Mg2CdS3 [Fdd2], Ni on Mg's site, site 8a at 0 0 0, in the growth that favours it most
functional: r²SCAN with HSE06 band edges
remark: further charges may be stable
formation energy for E_F in the middle of the band gap: 0.56 eV

Li3BO3 [P21/c], Si on B's site, in the growth that favours it most
functional: r²SCAN with HSE06 band edges
formation energy for E_F in the middle of the band gap: 1.06 eV

orthorhombic silicon diphosphide [#55], interstitial H (Hᵢ), Δμ at the growth limit of lowest defect ΔH_f
functional: r²SCAN+rVV10 with HSE06 band edges
formation energy for E_F in the middle of the band gap: 1.13 eV

CuBaSeF [#129], antisite F on the Se sublattice (F_Se), Δμ at the growth limit of lowest defect ΔH_f
functional: r²SCAN with HSE06 band edges
remark: further charges may be stable
formation energy for E_F in the middle of the band gap: 1.84 eV